Computed values

| Crystal | Symmetry | Theory | Result |
|---|---|---|---|
| BaLaFeO<sub>4</sub> | Pnma | hybrid DFT (HSE06) | magnitude of the largest Fe magnetic moment within atomic spheres 3.79 Bohr magnetons; magnitude of the largest O magnetic moment within atomic spheres 0.20 Bohr magnetons |
| triclinic SbSiTe4 | P-1 | r2SCAN+rVV10 | E<sub>f</sub> -0.04 eV per atom |